First-principles data

crystal	symmetry	method	cell volume V (Z = 1) [Å³]	volume per atom [Å³]
ScNbAl$_{2}$	No. 123	DFT (r2SCAN)	70.72	17.68